crystal  space group  system  method  remark  result
monoclinic Ca3Hf2ZrN6  No. 12  -  DFT (r2SCAN)  -  vibrational free energy (50 K) 62 meV/atom; vibrational free energy (100 K) 61 meV/atom; vibrational free energy (200 K) 52 meV/atom; vibrational free energy (298 K) 36 meV/atom; vibrational free energy (600 K) -51 meV/atom; vibrational free energy (1000 K) -222 meV/atom
Y2ZnGeO6  Pna21  -  DFT (r2SCAN)  -  formation energy -2.81 eV per atom
monoclinic C8H12O2S  No. 4  -  r2SCAN+rVV10  -  energy above hull 187 meV/atom; cohesive energy 4.49 eV/atom; density 1.43 g/cm³
monoclinic Mg2ZnN2  No. 12  -  DFT (r2SCAN)  -  strongest infrared line 547 cm-1; strongest infrared line's intensity 1032 km/mol; total infrared intensity 3665 km/mol; highest polar longitudinal frequency 731 cm-1
Eu4N2HBr  R-3m  -  DFT (r2SCAN)  -  colour CIELAB (L*) 49; colour CIELAB (a*) -3; colour CIELAB (b*) -6; colour CIELAB (C*) 7
hexagonal HfRh6As4  No. 187  -  DFT (r2SCAN)  -  mean Bader basin volume (Hf) 14.1 Å³; mean Bader basin volume (Rh) 15.8 Å³; mean Bader basin volume (As) 14.7 Å³
orthorhombic Cu2Au8Zn3  No. 65  -  DFT (r2SCAN)  -  formation energy -0.06 eV per atom
hexagonal Zr5GaSn3  No. 193  Va_{Zr}^{0}, Wyckoff position 4d (1/3, 2/3, 0), Zr-rich conditions  DFT (r2SCAN)  -  formation energy 2.44 eV
orthorhombic perovskite BiInO3  No. 33  -  DFT (PBEsol)  doubtful  hole mass (harmonic mean over directions) 2.513 m_e
trigonal Mg2TeSe  No. 156  -  hybrid DFT (HSE06)  -  electronic permittivity 4.68; refractive index 2.16; birefringence 0.023; reflectance below the gap 0.135; electronic polarisability 15.6 Å³ per formula unit
monoclinic YbMgF4  No. 15  -  DFT (r2SCAN)  -  sunlight absorbed by an opaque piece 95 %; daylight through a 10 nm film 93 %; width of hyperbolic range 0.00 eV; mean interband ε2 from 800 to 2500 nm 0.38
orthorhombic Cu2GeS3  No. 44  -  r2SCAN+SOC  The undoped crystal's own electrons and holes change the coefficient by 10 μV/K or more up to 10²⁰ per cm³ at 300 K, up to 10²⁰ at 600 K and up to 10²¹ at 900 K, and the second set's often at heavier doping and lower temperature too. Those values, of which some even have their sign reversed, hang on the overlap, and on giving electrons and holes the same relaxation time. r2SCAN can close a real gap. HSE06 gives these bands a gap of 0.65 eV  undoped carriers of each sign (300 K) 2.7e+19 per cm³; undoped carriers of each sign (600 K) 7.5e+19 per cm³; undoped carriers of each sign (900 K) 1.5e+20 per cm³
tetragonal V5CoGa4  No. 83  -  DFT (r2SCAN)  -  shear modulus 66 GPa; Young's modulus 170 GPa
rhombohedral AlSiTe  No. 166  Al 2p core electrons, reference: aluminium, in space group 225  DFT (r2SCAN)  -  binding energy from the valence band top 73.47 eV; binding energy shift 0.77 eV; initial state part of the shift 0.17 eV; screening part of the shift 0.60 eV
monoclinic Ce2NI3  No. 12  -  r2SCAN+rVV10  -  nearest neighbours (Ce–N) 2.29 Å; nearest neighbours (Ce–I) 3.22 Å
triclinic Ba3Bi2F12  No. 1  -  DFT (r2SCAN)  -  nearest neighbours (Bi–F) 2.10 Å; nearest neighbours (Ba–F) 2.59 Å
InGaTeSe  P3m1  -  r2SCAN and r2SCAN+rVV10  -  highest polar longitudinal frequency 252 cm-1
monoclinic CaMg(PO4)F  No. 15  -  DFT (r2SCAN)  -  elastic constant (C11) 193 GPa; elastic constant (C12) 57.2 GPa; elastic constant (C13) 47.6 GPa; elastic constant (C22) 256 GPa; elastic constant (C23) 69.9 GPa; elastic constant (C33) 151 GPa
monoclinic InAl2P3  No. 9  -  DFT (r2SCAN)  signs depend on the cell's orientation  piezoelectric strain coefficient (d31) -0.1 pC/N; piezoelectric strain coefficient (d32) 0.0 pC/N; piezoelectric strain coefficient (d33) 0.2 pC/N; piezoelectric strain coefficient (d35) 0.0 pC/N
monoclinic Ba4Si4C3  No. 4  temperature: 300  Boltzmann equation in PET-MAD, on a structure that the potential relaxed and DFT didn't  -  mean width of the phonons, as a share of their frequency, at 300 K by the Boltzmann equation in a learned potential 6.42 %; share of the lattice thermal conductivity that is tunnelling between modes at 300 K by the Boltzmann equation in a learned potential 30.94 %; share of the heat-carrying phonons' scattering that is by four-phonon collisions at 300 K by the Boltzmann equation in a learned potential 25.7 %; free path beyond which half of the heat is carried at 300 K by the Boltzmann equation in a learned potential 7.1 nm
Mg3Y4Bi  R-3m  -  BEEF-vdW  -  density of states within about 0.2 eV of the Fermi level 0.789 states/eV per atom
tetragonal CaPtSiGe2  No. 107  Sc_{Ca}, 1 out of 5  r2SCAN+SOC  -  substitution energy 0.81 eV
monoclinic Sn4S3Se3Te2  No. 6  Sn_{Te}^{0} (site 2 of 2), 24-atom host supercell, chemical potentials taken from the elemental phases  DFT (r2SCAN)  doubtful: it includes the strain energy of another functional's geometry  formation energy 0.47 eV
orthorhombic SrCaMgSbAs  No. 36  T/K = 600  r2SCAN+rVV10  -  lattice thermal conductivity 1.2 W/(m K); isotopically pure lattice thermal conductivity 1.2 W/(m K); lattice thermal conductivity in 100 nm grains 0.94 W/(m K); lattice thermal diffusivity 0.80 mm²/s; isochoric heat capacity 1.44 MJ/(m³ K); heat capacity weighted anharmonic linewidth percent of frequency 3.4